r2SCAN+U predicts that Ni2MnO4 (Imma) has a volume of the unit cell (Z = 4) of 272.2 Å³.

r2SCAN gives La1 Zn6 Zr1 (P-6m2, No. 187) a unit cell volume of 146.5 Å³, a number of atoms in the cell of 8 and a volume per atom of 18.32 Å³.

PBE gives Ba1 Na2 S2 (P-3m1, No. 164) a cell volume of 136.9 Å³, a number of atoms in the cell of 5 and a volume per atom of 27.39 Å³.

PBE gives Pb1 S1 Se1 Sn1 (R3m, No. 160) a cell volume V (hexagonal axes, Z = 3) of 327.6 Å³.

r2SCAN predicts that NbAu2 (I4/mmm) has a cell volume V (Z = 2) of 104.8 Å³.

PBEsol gives AsPO4 (Cmcm) a unit cell volume (24 atoms) of 308.0 Å³.

PBE gives Cr2 Ge6 Mo1 (C222, No. 21) a volume of the conventional unit cell (18 atoms) of 261.8 Å³.

PBEsol predicts that Au1 Hf2 Si2 (P4/mbm, No. 127) has a cell volume V (Z = 2) of 165.6 Å³ and a volume per atom of 16.56 Å³.

HISS predicts that Cu1 Ru2 (I4/mmm, No. 139) has a volume of the conventional unit cell of 76.96 Å³ and a number of atoms in the cell of 6.

r2SCAN gives Ca3 Ge2 Pd12 Sc1 (P21/m, No. 11) a cell volume V (Z = 2) of 631.4 Å³.

PBEsol gives Al2 Ga4 In1 N7 (R3m, No. 160) a cell volume V (hexagonal axes) of 399.9 Å³, a number of formula units Z of 3 and a volume per atom of 9.521 Å³.

rev-vdW-DF2 gives SrCaAsCl (Pmmm) a volume of the conventional unit cell of 114.7 Å³ and a number of formula units Z of 1.

r2SCAN+D4 predicts that Br5Cl (C2) has a unit cell volume (12 atoms) of 385.9 Å³.

MS1 predicts that MoGe2 (P6222) has a volume of the unit cell of 134.3 Å³ and a number of formula units Z of 3.

LDA predicts that Co1 Ru3 (P63/mmc, No. 194) has a unit cell volume (8 atoms) of 98.08 Å³.

r2SCAN+rVV10 predicts that Ag2BeSiTe4 (I-4) has a volume of the conventional unit cell (Z = 2) of 443.2 Å³.